DFT results

- Zn6SSe2Te3 (Pm): DFT-PBEsol (remark: doubtful) static dielectric constant 11.1
- PbY3O6 (R-3): DFT (r2SCAN) V/N 15.4 Å3/atom
- Tl2BaThBr8 (Pmmm): r²SCAN+rVV10 energy above the convex hull 70 meV/atom, atomization energy per atom 3.82 eV atom⁻¹, density 5.55 g/cm³, ΔEf with SOC -1.697 eV atom⁻¹
- Ti2NiAl (I4/mmm): DFT (r2SCAN) zz component of the Ni electric-field-gradient tensor in its principal axis system 1.99 ×10²¹ V/m², ηQ(Ni) 0.00, magnitude of the Ni quadrupole coupling constant 7.79 MHz, highest zero-field quadrupole resonance frequency of the Ni nuclei 3.89 MHz, zz component of the Al electric-field-gradient tensor in its principal axis system 0.08 ×10²¹ V/m², ηQ(Al) 0.00